HISS predicts that Ga$_3$InSbAs$_3$ in Pm, no. 6 has a unit cell volume of 201.3 Å³ and a number of formula units Z of 1.
GGA-PBE predicts that YLiTe$_2$ in R3m, no. 160 has a unit cell volume (hexagonal axes, 12 atoms) of 450.4 Å³.
MACE-MPA-0 (machine-learned potential) predicts that Pd$_2$GeSi in Pmc2$_1$, no. 26 has a unit cell volume of 124.2 Å³, a number of formula units Z of 2 and a volume per atom of 15.52 Å³.
GGA-PBEsol gives carbon dioxide in P4$_2$/mnm, no. 136 a unit cell volume of 53.79 Å³ and a number of atoms in the cell of 6.